Task: estimate the DFT-r2SCAN result for Al2C [P63/mmc, #194].
Answer: equilibrium crystal shape (ECS) elongation 1.57, flatness of the equilibrium crystal habit 1, fraction of the Wulff shape covered by the predominant {hkl} family 60 %, weighted surface energy γ̄ (Wulff shape) 1.50 J/m2, nanoparticle formation energy (size 5 nm) 0.092 eV per atom and ECS sphericity 0.91

Task: estimate the DFT-r2SCAN result for RhCuAl [P-3m1, #164].
Answer: density of states N(E) averaged over approximately E_F ± 0.2 eV 0.468 states/eV per atom, isotropically averaged Drude plasma energy 5.714 eV, in-plane Drude plasma frequency 5.833 eV, intraband plasma frequency ω_p (E ∥ c) 5.470 eV, ρ × λ (directional average) 9.400 10⁻¹⁶ Ω m² and product of resistivity and electron mean free path in the ab plane 8.751 10⁻¹⁶ Ω m²

Q: What does r²SCAN+rVV10 give for TlHfSe2F [P21/m, #11]?
A: The Tl 6s orbital occupancy per atom is 1.9, the occupied Tl 6s band center relative to the valence band maximum is -4.08 eV, the Tl 6p orbital occupancy per atom is 0.6, the occupied Tl 6p band center relative to the valence band maximum is -3.08 eV, the Hf 5d orbital occupancy per atom is 2.1 and the occupied Hf 5d band center relative to the valence band maximum is -3.07 eV.

Q: What does G0W0@r²SCAN (with r²SCAN's spin-orbit coupling added) give for AgCdGaTe3 [Cm, #8]?
A: The minimum vertical band gap from one-shot GW with spin-orbit coupling is 0.73 eV and the calculated ΔE_g (direct minus fundamental, SOC-corrected G0W0) is 0.00 eV.

Task: estimate the r²SCAN+U+rVV10 result for Fr2MnBr5 [I4mm, #107].
Answer: site-averaged Mn spin moment (incl. induced contributions) 4 μ_B

Q: What does DFT-r2SCAN give for Mo3PtN [Pm-3m]?
A: The stiffness matrix element C11 is 590 GPa, the stiffness matrix element C12 is 158 GPa and the stiffness matrix element C44 is 129 GPa.

Task: estimate the HSE06 + SOC result for CdSb2 [I4122].
Answer: intrinsic electron or hole concentration at room temperature 3.9e+15 cm⁻³, intrinsic electron or hole concentration at 600 K 5.3e+17 cm⁻³ and intrinsic electron or hole concentration at 900 K 4.1e+18 cm⁻³

Task: estimate the DFT-r2SCAN result for Ca3HfO5 [P21/c].
Answer: crystal density 5.23 g/cm3, energy above the convex hull of competing phases 36 meV atom⁻¹ and cohesive energy 6.40 eV per atom

Task: estimate the r²SCAN+D3(BJ) result for C7H5IO2 [P21, #4] (at 3 GPa).
Answer: distance from H to its farthest first-shell neighbor 1.084 angstrom and volume strain ε_V -13.63 %

Q: What does DFT-r2SCAN give for Li4B9S9 [P-1, #2]?
A: The average volume of lithium atoms by Bader partitioning is 4.1 Å^3, the average volume of boron atoms by Bader partitioning is 5.6 Å^3 and the average volume of sulfur atoms by Bader partitioning is 34.0 Å^3.

Q: What does DFT-r2SCAN give for MnHf2S4 [C2/m, #12]?
A: The stiffness matrix element C11 is 132 GPa, the stiffness matrix element C12 is 51.2 GPa, the stiffness matrix element C13 is 38.2 GPa, the stiffness matrix element C22 is 159 GPa, the stiffness matrix element C23 is 34.2 GPa and the stiffness matrix element C33 is 151 GPa.

Task: estimate the DFT-r2SCAN result for the (0001) surface plane of SrSiTeO6 [P312, #149] (terminated by half a layer of Sr, with 3 O beneath, from the bulk band edges).
Answer: surface electron affinity 0.1 eV

Task: estimate the DFT-r2SCAN result for ordered Ba0.5Ca0.5Eu2 [P4/mmm, #123].
Answer: ΔH_f 0.0 eV per atom

Q: What does DFT-r2SCAN give for lanthanum sulfofluoride [Pnma, #62]?
A: The La 5d orbital occupancy per atom is 1.4, the occupied La 5d band center relative to the valence band maximum is -2.86 eV, the La 4f orbital occupancy per atom is 0.2, the occupied La 4f band center relative to the valence band maximum is -1.78 eV, the S 3p orbital occupancy per atom is 4.7 and the occupied S 3p band center relative to the valence band maximum is -0.87 eV.

Q: What does optB88-vdW give for α-elemental nitrogen [Pa-3, #205]?
A: The average volume per atom is 20 Å3/atom.

Q: What does DFT-HSE06 give for Cu2TcCl6 [R-3]?
A: The calculated single-layer band gap is 1.92 eV.

Q: What does DFT-r2SCAN give for KAu2P [I-42d] (+1.5% biaxial strain in the (001) plane, other dimensions held)?
A: The electron effective mass is 0.17 m0.

Q: What does MS1 give for ThSnSe3 [P21/m, #11]?
A: The average volume per atom is 28 Å3/atom.

Q: What does r²SCAN+rVV10 with HSE06 band edges give for the Te_i defect in BiInTe2 [R3m, #160] (in the growth that favours it most) (remark: further charges may be stable; The perfect crystal gains by a distortion that a defect or a carrier set off in another calculation, so it is probably unstable at 0 K, and these numbers are for the undistorted form)?
A: The formation energy (E_F = E_g/2) is 0.61 eV.

Q: What does HSE06 + SOC give for W2MoTe4Se2 [P3m1, #156]?
A: The intrinsic a-axis conductivity per unit relaxation time (σ_a/τ) at room temperature is 0.0018 ×10¹⁸ per Ω m s, the intrinsic a-axis conductivity per unit relaxation time (σ_a/τ) at T = 600 K is 0.15 ×10¹⁸ per Ω m s and the intrinsic a-axis conductivity per unit relaxation time (σ_a/τ) at T = 900 K is 0.78 ×10¹⁸ per Ω m s.

Task: estimate the DFT-r2SCAN result for Ta6FeRu5 [Immm, #71].
Answer: shortest Ta–Fe bond length 2.65 angstrom and shortest Ta–Ru bond length 2.70 angstrom

Q: What does DFT-r2SCAN give for YPu5P6 [C2/m, #12]?
A: The zz component of the Y electric-field-gradient tensor in its principal axis system is 0.37 ×10²¹ V/m² and the yttrium electric field gradient (EFG) asymmetry parameter is 0.31.

Q: What does DFT-HSE06 give for the (110) surface of ScAg8 [I4/mmm] (6.1 Å film)?
A: The work function φ is 4.2 eV.

Q: What does r²SCAN+U shifted to the HSE06 gap give for EuNiF5 [C2/c, #15]?
A: The index of refraction at 589 nm for light polarized 26° from the c-axis is 1.48, the refractive index at 589 nm for light polarized at 26° to b is 1.49 and the refractive index along a* (λ = 589 nm) is 1.75.